[r2SCAN] CaSbS3 (space group Pnma): maximum ρλ over the transport axes = 110 ×10⁻¹⁶ Ω m²
[r2SCAN] HfY2P3 (space group I4/mmm): maximum ρλ over the transport axes = 21.4 ×10⁻¹⁶ Ω m²
[r2SCAN] PdRhBa4 (space group P2_1/c): maximum ρλ over the transport axes = 58.1 ×10⁻¹⁶ Ω m², degree of spin polarization of the current = -14 %
[r2SCAN] Ta4NbIn (space group C2/m): maximum ρλ over the transport axes = 22.7 ×10⁻¹⁶ Ω m²
[r2SCAN] Y6P5Br (space group C2/m): maximum ρλ over the transport axes = 26.5 ×10⁻¹⁶ Ω m²
[r2SCAN] SnNiAgS4 (space group Imma): maximum ρλ over the transport axes = 79.6 ×10⁻¹⁶ Ω m², degree of spin polarization of the current = 100 %
[r2SCAN] Y2MgPt3Ge4 (space group P-4m2): maximum ρλ over the transport axes = 23.5 ×10⁻¹⁶ Ω m²
[r2SCAN] Au2Pd7Mn2 (space group Imm2): maximum ρλ over the transport axes = 23.0 ×10⁻¹⁶ Ω m²